When Rb2UCl5 in Pnma is calculated with r²SCAN+U, the m*_DOS (electrons) is 15 mₑ, the Nc at 300 K is 1.4e+21 per cm³, the energy separation to the next conduction band of the same spin is 0.00 eV, the absolute energy difference between the majority- and minority-spin conduction band edges is 0.64 eV, the hole density-of-states effective mass is 20 mₑ and the Nv at 300 K is 2.2e+21 per cm³. When a random alloy of Nb0.722Cr0.278Si2 in P6222 is calculated with r2SCAN, the average Nb–Si nearest-neighbor distance is 2.68 Å and the average Cr–Si nearest-neighbor distance is 2.61 Å. When IrKLi₆O₆ in #166 is calculated with HSE06, the computed E_gap is 1.71 eV. We ran r2SCAN on Cr₄CuFeS₄Se₄ in #216 and found that its magnetization M is 0.50 μB per atom. We ran HSE06 on AlPtSi in #216 and found that its near-Fermi-level density of states (DOS, window half-width ≈ 0.2 eV) is 0.281 states/eV per atom, its average band velocity magnitude at EF is 10.68 10⁵ m/s, its Hill-averaged shear modulus GH is 42.28 GPa, its VRH Young's modulus is 116.9 GPa, its c11 is 200.8 GPa and its c12 is 147.3 GPa. We ran r2SCAN on La₂N₃NbO₃Ti in #146 and found that its formation enthalpy is -2.55 eV/atom. We ran r2SCAN on Be₂O₁₀P₃Rb in #15 and found that its constant-volume specific heat (Cv, 298 K) is 0.667 J/(g K). We ran r²SCAN+U shifted to the HSE06 gap on Co₅Na₃O₁₀ in #8 and found that its computed absorption onset relative to the band gap is 0.00 eV, its E_onset (direct absorption, α = 10/μm) is 2.75 eV, its direct optical absorption coefficient α at λ = 589 nm is 0.00 per μm and its photovoltaic efficiency limit of a 0.5 μm film from direct optical transitions is 8.6 %. When BaMn₂NdO₅ in #123 is calculated with r²SCAN+U, the EFG tensor eigenvalue Vzz for Ba is 9.13 ×10²¹ V/m², the Ba-site field-gradient asymmetry parameter is 0.00, the Ba quadrupolar coupling constant CQ (absolute value) is 52.1 MHz, the highest Ba NQR frequency is 26.1 MHz, the EFG tensor eigenvalue Vzz for Mn is 0.18 ×10²¹ V/m² and the Mn-site field-gradient asymmetry parameter is 0.00. We ran HSE06 on Au₂BaO₈Sr₄ in #139 and found that its computed direct gap Eg^dir is 3.02 eV, its computed SOC-corrected band gap is 2.97 eV and its computed Eg^dir (with SOC) is 2.97 eV. When Ti₃InN (110) (Pm-3m) grown on Nb₅Se₄ (100) (I4/m) is calculated with r²SCAN+rVV10, the W_sep is 2.18 J/m2, the d_min (film–substrate) is 2.55 Å and the contact potential difference (CPD) is -0.57 eV. When O₂RbYb in #166 (at 600 K) is calculated with r2SCAN, the median group velocity vg of the heat carriers in the most thermally resistive direction is 1.7 km/s and the median τ of heat-carrying phonons along the direction of lowest κ is 5.6 ps. When Al₃B₁₀Mg₂ in #191 is calculated with r2SCAN, the worst-axis resistivity scaling figure of merit ρ0 × λ is 26.0 ×10⁻¹⁶ Ω m². We ran r²SCAN+U on B₂BiFeO₆ in #148 and found that its single-crystal elastic constant C15 is -19.9 GPa. When AmO₉Ra₃Sc₂ in #164 is calculated with r2SCAN, the Am-projected spin moment magnitude from a calculation with spin-orbit coupling is 2.95 Bohr magnetons and the total spin magnetic moment with spin-orbit coupling is 2.86 μB per formula unit. We ran r2SCAN on Ag₂SnZn₂ in #127 and found that its free-carrier plasma frequency is 7.33 eV, its root-mean-square Fermi velocity is 11.0 ×10⁵ m/s, its product of electrical resistivity ρ and carrier mean free path λ is 10.7 ×10⁻¹⁶ Ω m², its lowest plasma frequency ωp is 7.26 eV, its Drude plasma energy (maximum over directions) is 7.37 eV and its resistivity × MFP along the best axis is 10.6 ×10⁻¹⁶ Ω m².